DFT results

According to PBEsol, with the gap widened to HSE06's, ilmenite-type LiNbO3 (R-3) has a high-frequency dielectric constant with the band gap corrected to the HSE06 value of 4.0 and a static dielectric constant ε0 with a scissor correction to the HSE06 gap of 22.5.